Calculated properties

1. KGaSnSe₄ [I222], structure from r2SCAN with the rVV10 vdW correction: r2SCAN+rVV10 with independent particles and HSE06's gap, where absorption reaches 1 per μm calculated optical gap E_opt 3.15 eV; vs measured: KGaSnSe4 (γ, cubic, Pa-3): band gap = 2.1 eV
2. Zn2GeO4 [R-3], on the r2SCAN structure: r2SCAN with independent particles and HSE06's gap, where absorption reaches 1 per μm calculated optical gap E_opt 4.12 eV; vs measured: band gap = 4.9 eV (300 K)